Calculated properties

Task: estimate the r2SCAN+rVV10 result for melt-quenched amorphous gallium-tellurium-selenium (14 at.% Ga, 22 at.% Te and 64 at.% Se) (remark: a learned potential made the glass; this method failed its lab check; its conductivities tend to be low).
Answer: κAF(600 K) 0.149 W/mK

Task: estimate the r2SCAN+rVV10 result for monoclinic Pd2Te3Se [C2/m].
Answer: L* 82, CIE a* 0.00, CIE b* -1 and chroma (C*ab) 1

Task: estimate the LAK result for Hf substituting for In (Hf_In) (site 1 of 2) in trigonal indium gallium aluminum phosphide (In2GaAl3P6) [P3m1] (substitution level 1/6) (remark: doubtful: the moment doesn't fit the electron count, so bands are partly filled on this k-mesh).
Answer: net spin magnetic moment per cell 0.518 Bohr magnetons and largest local magnetic moment (spin contribution) 0.228 Bohr magnetons

Q: What does r2SCAN+rVV10 give for yttrium disilicide (001) [I4_1/amd] deposited on dinickel silicide (100) [Pnma]?
A: The W_sep is 3.37 J m-2, the shortest nearest-neighbour distance across the interface is 2.20 Å and the work function of YSi2 minus that of Ni2Si is 0.0164 eV.

Q: What does HSE06 + spin-orbit coupling give for tetragonal CuZrSiAs [P4/nmm]?
A: The intrinsic electrical conductivity divided by the relaxation time at 300 K is 250 ×10¹⁸ per Ω m s, the intrinsic electrical conductivity divided by the relaxation time at 600 K is 250 ×10¹⁸ per Ω m s and the intrinsic electrical conductivity divided by the relaxation time at 900 K is 240 ×10¹⁸ per Ω m s.

Task: estimate the r2SCAN+rVV10 result for C13H16N4O4S [P-1].
Answer: conduction-band effective mass 26.00 mₑ

Q: What does r2SCAN give for monoclinic bismuth copper fluoride (BiCu2F6) [C2/m]?
A: The magnitude of the spin contribution to the copper magnetic moment in the presence of SOC is 0.43 Bohr magnetons and the total spin mag. moment incl. SO coupling is 1.00 μB per formula unit.

Q: What does r2SCAN give for monoclinic Ti-Fe-Pt compound Ti2Fe3Pt4 [C2/m]?
A: The maximum ρλ over the transport axes is 21.5 ×10⁻¹⁶ Ω m² and the current spin polarisation P is 13 %.

Q: What does PET-MAD-S 1.6 (machine-learned potential) give for AuCd-type PtMo (+1% axial strain along [001] at fixed cross-section)?
A: The lowest zone-centre optic mode frequency (negative when imaginary) is 88.66 cm^-1.

Q: What does r2SCAN with HSE06 band edges give for a S vacancy (V_S) in monoclinic CdBiS2Br [C2/m] (Wyckoff 4i, x = 0.36, y = 0, z = 0.95, growth conditions giving the defect its lowest formation energy) (remark: further charges may be stable)?
A: The defect formation energy at mid-gap is 0.80 eV.

Q: What does r2SCAN give for monoclinic hafnium zirconium nitride (Hf3Zr2N4) [C2/m]?
A: The V/N is 13.1 Å3/atom.

Task: estimate the r2SCAN+rVV10 result for the (101) surface of LiAlTe2 [I-42d].
Answer: surface energy per unit area 0.50 J m-2

Task: estimate the r2SCAN+rVV10 result for orthorhombic La3SbP [Pnma].
Answer: DOS at the Fermi level (SOC included) 0.51 per eV per atom

Q: What does PET-OMAD-S (machine-learned potential) give for MgO [P63/m]?
A: The Hill-averaged shear modulus GH is 32.57 GPa, the modulus of elasticity (Hill average) is 87.52 GPa, the stiffness matrix element C11 is 123.2 GPa, the stiffness matrix element C12 is 59.91 GPa, the stiffness matrix element C13 is 82.46 GPa and the stiffness matrix element C33 is 166.7 GPa.
When MgO (Fm-3m) is measured, the shear modulus is 131 GPa and the Young's modulus is 332 GPa (Kodak Irtran 5).

Task: estimate the r2SCAN result for V3BC2 [Cmcm].
Answer: V/N 9.0 Å3/atom

Q: What does r2SCAN+U+rVV10 give for RbCoMnCl6 [P1]?
A: The conduction-band effective mass is 10.00 mₑ.

Q: What does HSE06 + spin-orbit coupling give for p-type transport in monoclinic Pd4TiZrHfAs4 [Pm]?
A: The maximum power factor per unit relaxation time (PF/τ) at 300 K is 3.1 ×10¹⁰ W/(m K² s), the maximum power factor per unit relaxation time (PF/τ) at 600 K is 5.9 ×10¹⁰ W/(m K² s) and the maximum power factor per unit relaxation time (PF/τ) at 900 K is 8.7 ×10¹⁰ W/(m K² s).

Task: estimate the r2SCAN+rVV10 result for tetragonal barium strontium tin nitride (BaSr2SnN) [P4/mmm].
Answer: g(EF) 0.70 per eV per atom

Task: estimate the r2SCAN result for monoclinic Fe-Pt-Cu compound Fe3Pt6Cu [P2_1/m].
Answer: DOS at the Fermi level (SOC included) 0.62 per eV per atom and SOC-corrected cohesive energy 5.12 eV per atom

Task: estimate the r2SCAN result for tetragonal Sr-Mg-Au compound SrMg4Au5 [P4/mmm].
Answer: 400–700 nm absorption cross section per volume of a sphere in water in the small-particle limit 13 μm²/μm³ and 700–1350 nm absorption cross section per volume of a sphere in water in the small-particle limit 2.5 μm²/μm³

Task: estimate the HSE06 result for tetragonal Ti-Mn-Pd compound Ti3Mn2Pd [P4/mmm].
Answer: lowest zone-centre optic mode frequency (negative when imaginary) 114.0 cm^-1

Q: What does HSE06 give for Ag at an interstitial site (Ag_i) in melt-quenched amorphous TeO2 (average over sites) (remark: this method failed its lab check; a learned potential made the glass; only 3 of 6 sites gave a value)?
A: The effective on-site correlation energy U at charge +1 is 2.43 eV.

Task: estimate the r2SCAN+rVV10 result for rhombohedral sodium thallium silver iodide (Na3Tl4AgI8) [R-3m].
Answer: average Bader volume per Na atom 10.2 Å^3, average Bader volume per Tl atom 33.3 Å^3, average Bader volume per Ag atom 22.2 Å^3 and average Bader volume per I atom 49.5 Å^3

Task: estimate the r2SCAN result for SrMg5Au2 [Immm].
Answer: maximum ρλ over the transport axes 15.7 ×10⁻¹⁶ Ω m²